We ran r2SCAN meta-GGA on Hf$_2$MgTi (P4/mmm, no. 123) and found that its elastic stiffness constant C$_{11}$ is 163 GPa, its elastic stiffness constant C$_{12}$ is 36.9 GPa, its elastic stiffness constant C$_{13}$ is 58.1 GPa, its elastic stiffness constant C$_{33}$ is 108 GPa, its elastic stiffness constant C$_{44}$ is 58.8 GPa and its elastic stiffness constant C$_{66}$ is 25.3 GPa.

We ran r2SCAN meta-GGA on ScPd12Bi3 (P4/mmm) and found that its unscreened intraband plasma energy is 2.98 eV, its minimum unscreened plasma energy over polarizations is 1.81 eV, its plasmonic FOM (−Re ε/Im ε) at 633 nm is 0.03, its total solar absorptance of an opaque surface is 39 %, its visible transmittance T$_{vis}$ at a film thickness of 10 nm is 15 % and its width of the hyperbolic frequency range is 0.00 eV.

When C13H7F4N (Pc) is calculated with r2SCAN+rVV10, the principal EFG component V$_{zz}$ at the N site is -9.61 ×10²¹ V/m², the N-site field-gradient asymmetry parameter is 0.12, the magnitude of e²qQ/h at the N site is 4.75 MHz and the position of the highest-frequency peak in the nitrogen NQR spectrum is 3.71 MHz.

When Nb$_2$Ni$_2$Ru (P4/mbm, no. 127) is calculated with r2SCAN meta-GGA, the unscreened intraband plasma energy is 3.49 eV, the minimum unscreened plasma energy over polarizations is 2.93 eV, the lowest plasmon energy ħω_pl is 14.32 eV, the total solar absorptance of an opaque surface is 40 %, the visible transmittance T$_{vis}$ at a film thickness of 10 nm is 12 % and the width of the hyperbolic frequency range is 0.00 eV.

We ran DFT (PBEsol) on C$_4$SiTiW$_2$ (P3m1, no. 156) (+2% biaxial (0001) strain at constant perpendicular cell length) and found that its N(E) within ~0.2 eV of E$_F$ is 0.476 states/eV per atom, its strain energy is 13.71 meV per atom and its mean in-plane stress σ$_∥$ (positive = tensile) is 8.690 GPa.

We ran r2SCAN meta-GGA on AgAl$_5$Zn$_6$ (C2/m, no. 12) and found that its volume-normalised absorption cross-section of a small spherical particle in water over 400–700 nm is 6.3 μm²/μm³ and its volume-normalised absorption cross-section of a small spherical particle in water over 700–1350 nm is 0.95 μm²/μm³.

When Ir$_5$TiY$_4$ (P4/mmm, no. 123) is calculated with r2SCAN meta-GGA, the density of states at the Fermi energy is 0.36 per eV per atom.

We ran r2SCAN+rVV10 on Br$_9$In$_7$ (Pa$\bar{3}$, no. 205) and found that its electron band mass is 0.84 m₀.

When I$_3$K$_2$Na (I4/mmm, no. 139) is calculated with DFT (PBEsol), the electron band mass is 0.31 m₀.

When high-temperature clinoenstatite (MgO$_3$Si) is calculated with r2SCAN meta-GGA, the energy above the convex hull is 7 meV per atom, the atomization energy per atom is 6.04 eV atom⁻¹ and the density is 3.10 g/cm^3. In the lab, MgO3Si (high clinoenstatite (triclinic)) shows a density of 3.075 g/cm³ (298 K).

We ran r2SCAN meta-GGA on Sr7CaRh2O12 (R32) and found that its energy above the convex hull is 2 meV per atom, its atomization energy per atom is 5.26 eV atom⁻¹ and its density is 5.49 g/cm^3.

We ran r2SCAN+rVV10 on Pt$_2$SbSr$_2$ (Immm, no. 71) and found that its ω$_p$ is 3.61 eV, its Fermi velocity v$_F$ (rms) is 8.41 ×10⁵ m/s, its resistivity–mean free path product (ρλ) is 33.5 ×10⁻¹⁶ Ω m², its minimum plasma energy ħω_p is 0.87 eV, its maximum plasma frequency is 6.00 eV and its figure of merit ρλ along the optimal transport axis is 12.5 ×10⁻¹⁶ Ω m².